Simulation summary

In experiments on W2C (Pbcn), the resistivity is 76 μΩ cm (orthorhombic). PBEsol + spin-orbit coupling predicts that W2C in Pbcn has an a-axis resistivity at 300 K of 35 μΩ-cm, a b-axis resistivity at 300 K of 53 μΩ-cm and a resistivity ρc at T = 300 K of 37 μΩ-cm. PBE0 predicts that Ag3In2GaTe6 in C2 has a calculated Eg of 1.2 eV. r2SCAN gives Au8Cu3 in C2/m an ωp of 7.73 eV, a square root of the mean-square Fermi velocity of 11.6 ×10⁵ m/s, a ρ0λ product of 9.77 ×10⁻¹⁶ Ω m², a minimum unscreened plasma frequency of 7.15 eV, a largest principal plasma frequency of 8.05 eV and a ρ0λ along the best axis of 8.95 ×10⁻¹⁶ Ω m². SCAN gives CaSc3 in P-6m2 (remark: doubtful: it includes the strain energy of another functional's geometry) an E_f of 0.1 eV per atom. r2SCAN gives CHf6O in P-31c a NN Hf–C separation of 2.23 Å and a NN Hf–O separation of 2.27 Å. r2SCAN gives the (011) face of CuKS3U in Cmcm (outermost layer Cu, subsurface 2 S) a specific surface energy of 0.4 J/m2. r2SCAN predicts that Pt2Al in I4/mmm has an elastic modulus C33 of 268.4 GPa, an elastic modulus C44 of 66.59 GPa, a Poisson's ratio (Hill) of 0.364, an aggregate compressional wave velocity VP of 4.398 km s⁻¹, a polycrystalline transverse sound velocity of 2.034 km s⁻¹ and a θD from elastic constants of 279.3 K. r²SCAN+rVV10 gives SrMn2P2 in P-3m1 an E_f of -1.0 eV per atom. r2SCAN predicts that AcAlLi2O4 in I-42m has a zz component of the Li electric-field-gradient tensor in its principal axis system of 0.35 ×10²¹ V/m², a η of the EFG at Li of 0.00, a magnitude of e²qQ/h at the Li site of 0.342 MHz, a max. NQR freq. (Li) of 0.171 MHz, a zz component of the Al electric-field-gradient tensor in its principal axis system of -0.141 ×10²¹ V/m² and a η of the EFG at Al of 0.00. r2SCAN predicts that Ca2LuO6Ru in P21/c has a highest spin moment in any atom-centred sphere of 1.59 Bohr magnetons, an average spin splitting within 1 eV below the valence band maximum of 0.028 eV, an average spin splitting in the lowest 1 eV of unoccupied states of 0.016 eV and a total energy of the lowest non-AM ordering minus that of the lowest AM ordering of -1.0 meV per magnetic atom. r2SCAN predicts that BaBiF7Mg in P21/c has an elastic modulus c44 of 20.8 GPa, an elastic modulus c55 of 18.5 GPa, an elastic modulus c66 of 34.2 GPa, an elastic modulus c15 of 10.1 GPa, an elastic modulus c25 of 1.4 GPa and an elastic modulus c35 of 13.0 GPa. r²SCAN+rVV10 gives B46N46H8 glass (mass density 2.595 g cm⁻³) (remark: a learned potential made the glass) a harmonic heat capacity at 500 K of 1.38 J/(g K) and a harmonic heat capacity at 600 K of 1.55 J/(g K). Boltzmann equation in r²SCAN predicts that Os2GeSi2 in Pbcn (temperature: 300) has a r2SCAN direction-averaged lattice thermal conductivity κL at 300 K of 5.16 W/(m K), a smallest principal value of the lattice thermal conductivity tensor at 300 K from the Boltzmann transport equation with r²SCAN of 4.15 W/(m K), a max-to-min anisotropy ratio of the phonon thermal conductivity at 300 K from r²SCAN BTE calculations of 1.52, an average frequency-normalised phonon broadening at 300 K at the r2SCAN level of 1.7 % and a fractional contribution of intermode tunnelling to κph at T = 300 K from the phonon Boltzmann equation in r2SCAN of 8.00 %. r2SCAN predicts that NiPt3 in Imm2 has a mean Ni Bader volume of 10.4 Å^3. r2SCAN predicts that AgLa6Mg2 in C2/m has a volume per atom of 33 Å^3/atom. r2SCAN predicts that AlLa3Pd3 in Cmcm has a L* value of 80, a colour parameter a* of 0.00, a colour coordinate b* of 15 and a C* (CIELAB color) of 15. r²SCAN+rVV10 predicts that a film of cubic BaO(100) on trigonal Si3N4(10-10) has an ideal work of separation of 2.38 J/m2, a shortest distance across the interface of 1.58 Å and an interface dipole of -1.35 eV. r2SCAN predicts that Pt2Zn4GaAl in P-6m2 has an E_f of -0.5 eV per atom. r2SCAN gives Cu2WSe4 in I-42m a r2SCAN band gap without spin-orbit coupling of 1.40 eV. r2SCAN gives orthorhombic langbeinite-type Cd2K2O12S3 an average Bader charge of K of 0.90 e, an average Bader charge of Cd of 1.50 e, an average Bader charge of S of 4.08 e and an average Bader charge of O of -1.42 e. HSE06 gives a random solid solution of ScP0.75V0.25O4 in I41/amd a calculated Eg of 4.8 eV. strained cells' levels (r²SCAN, without spin-orbit coupling) gives CuGaSeS in I212121 an electron DP constant of 6.8 eV. PBEsol gives CoPdNi4 in P2/m (remark: doubtful: it relaxed to a cell whose proportions differ from the given one's by over 8%) a DOS within ~0.4 eV of EF of 1.378 states/eV per atom, a spin polarisation of the electronic states near the Fermi level of -69.88 % and a largest atomic spin magnetic moment of 1.860 Bohr magnetons. Experiment gives La3Ni (Pnma) a formation enthalpy of -52.1 kJ/mol. BEEF-vdW, with its ensemble's spread predicts that La3Ni in Pnma has an E_f of -0.2 eV per atom.